Simulation summary

1. Ni5GaAs2 (Immm): r²SCAN elastic constant C11 225 GPa, elastic constant C12 131 GPa, elastic constant C13 126 GPa, elastic constant C22 253 GPa, elastic constant C23 120 GPa, elastic constant C33 314 GPa
2. SrNiAuSn2 (P4/nmm): r²SCAN 3d orbital population per Ni atom (occupied states) 9.0, Ni 3d-band center vs. EF (occupied states) -1.81 eV, 5d orbital population per Au atom (occupied states) 9.7, Au 5d-band center vs. EF (occupied states) -4.76 eV, 5s orbital population per Sn atom (occupied states) 1.6, Sn 5s-band center vs. EF (occupied states) -7.52 eV
3. La2Mn2O3Te2 (I4/mmm), -1.6% equibiaxial strain in (100): r²SCAN softest optical mode frequency at q = 0 (negative if unstable) 62.70 cm-1
4. La3P2S (Immm): r2SCAN+rVV10 volume 26.8 A^3/atom
5. Ba(OH)2·H2O (Pmc21), holes: HSE06 + SOC Seebeck coefficient S at T = 300 K and doping concentration 1e+18 cm⁻³ 724 μV/K, Seebeck coefficient S at T = 300 K and doping concentration 1e+19 cm⁻³ 526 μV/K, Seebeck coefficient S at T = 300 K and doping concentration 1e+20 cm⁻³ 332 μV/K, Seebeck coefficient S at T = 300 K and doping concentration 1e+21 cm⁻³ 168 μV/K
6. YbHCl (P4/nmm), evaluated at temperature T = 300 K: r²SCAN κph 3.2 W/m-K, isotopically pure κph 3.2 W/m-K, polycrystalline lattice thermal conductivity (100 nm grain size) 2.2 W/m-K, thermal diffusivity of the lattice 1.7 mm²/s, CV 1.83 MJ/(m³ K), anharmonic linewidth/frequency (heat-capacity-weighted, %) 2.7
7. ordered GeSb2Se0.5Te3.5 (Pm): LDA volume 29.5 A^3/atom
8. ordered Ba2NI0.2Cl0.8 (R-3m): r2SCAN+rVV10 density of states effective mass for electrons 1.4 mₑ, effective density of states for electrons at T = 300 K 4.1e+19 per cm³, E_CB2 − E_CB1 0.04 eV, hole effective mass 2.5 mₑ, hole density-of-states effective mass 5.2 mₑ, effective density of states in the valence band at 300 K 3e+20 per cm³
9. Ba2YInTe5 (Cmc21): r²SCAN powder SHG coefficient 42.9 pm/V, maximum SHG coefficient d for parallel pump and harmonic polarizations 76.7 pm/V, Miller δ 0.152 pm/V
10. IrTe2 (Pa-3): r²SCAN imaginary part of the interband dielectric function at 3 eV 18, imaginary part of the interband dielectric function at 5 eV 6.9
11. La2Ni9Ga (Cmmm): r²SCAN unscreened plasma frequency 3.08 eV, Fermi-surface rms average of vF 2.73 ×10⁵ m/s, ρλ 15.7 ×10⁻¹⁶ Ω m², smallest intraband plasma frequency 2.98 eV, maximum plasma frequency 3.26 eV, best-axis ρλ 14.8 ×10⁻¹⁶ Ω m²
12. Pt5InP (P4/mmm), holes: HSE06 + SOC Seebeck coefficient S at T = 300 K and doping concentration 1e+18 cm⁻³ -1 μV/K, Seebeck coefficient S at T = 300 K and doping concentration 1e+19 cm⁻³ -1 μV/K, Seebeck coefficient S at T = 300 K and doping concentration 1e+20 cm⁻³ -1 μV/K, Seebeck coefficient S at T = 300 K and doping concentration 1e+21 cm⁻³ 3 μV/K
13. KTP-type thallium titanyl phosphate, geometry optimized at the r²SCAN-D4 level: r²SCAN high-frequency dielectric constant ε∞ 4.20
14. film of La2Sn5 on Si(001): r²SCAN interfacial energy 0.62 J m-2
15. Mg3Al14O24 (Cm), N substitutional on O (NO), at (0.92, 0, 0.3), Wyckoff 2a: HSE06 acceptor ionization energy (-1/0) 1.54 eV, (-1/0) level's depth below the conduction band minimum 4.89 eV
16. Au6ZnGa2 (C2/m): r²SCAN small-sphere absorption in water over the 400–700 nm range 17 μm²/μm³, small-sphere absorption in water over the 700–1350 nm range 2.3 μm²/μm³
17. TmAl3C3 (P63/mmc): HSE06 (remark: 4f levels left out) theoretical bandgap 0.69 eV
18. Al3CrO6 (R3): r2SCAN+U volume 8.8 A^3/atom
19. ZrRu6Si4 (P-6m2): HSE06 theoretical bandgap 0.00 eV
20. NiCo2O6 (C2/m): r2SCAN+U+rVV10 bulk modulus B0 83 GPa
21. YAl2CmO6 (Imm2): r²SCAN magnitude of the Cm spin magnetic moment with spin-orbit coupling 6.20 μ_B, net spin magnetic moment including spin–orbit interaction 6.83 μB per formula unit
22. SnS2 on WTeSe: r2SCAN+rVV10 with HSE06 band edges (remark: this method failed a lab check: barrier for holes) band offset VBM(WTeSe) − VBM(SnS2) 1.95 eV
23. Sc2HfCu4Si4 (Immm): r²SCAN 3d orbital population per Sc atom (occupied states) 2.0, Sc 3d-band center vs. EF (occupied states) -2.62 eV, 5d orbital population per Hf atom (occupied states) 3.2, Hf 5d-band center vs. EF (occupied states) -2.84 eV, 3d orbital population per Cu atom (occupied states) 9.7, Cu 3d-band center vs. EF (occupied states) -4.12 eV
24. ordered MgRuSn0.5Ge0.5 (P4mm): r²SCAN bulk modulus B0 86 GPa
25. Sr2Pt2In (C2/c): r²SCAN small-sphere absorption in water over the 400–700 nm range 24 μm²/μm³, small-sphere absorption in water over the 700–1350 nm range 5.5 μm²/μm³
26. CsBiSe2 (R-3m): r2SCAN shifted to the HSE06 gap + SOC RI at 589 nm (polarization ⊥ c) 3.90, c-axis refractive index at 589 nm 3.34
27. CaCuGe2O6 (C2/c): r2SCAN+U, with HSE06's ε∞ wavenumber of the highest vibrational mode at the Brillouin zone center with TO–LO splitting 876 cm-1, zero-frequency birefringence 0.326
28. NaReO4 (sodium rhenate(VII)) (P-1): r2SCANh static dielectric constant ε0 4.0
29. MgAl2O4(110) on top of cubic CdS(110): r2SCAN+rVV10 work of separation W_sep 1.02 J m-2, shortest interfacial contact distance 2.26 angstrom, interface dipole -0.350 eV
30. Rb3CuGe4 (Pmmn): r2SCAN + SOC hole-band spin splitting 0.00 meV, k-linear spin-splitting coefficient of the valence band 0.00 eV Å, spin splitting of the conduction band 0.00 meV, conduction band spin splitting parameter αc 0.00 eV Å
31. La3TiO6 (Cmc21): r2SCAN+U volumetric mass density 5.76 g/cm3, decomposition energy ΔEd (compound minus competing phases) 75 meV atom⁻¹
32. Nb2Sn (Cmmm): SG4 DOS within ~0.2 eV of EF 0.602 states/eV per atom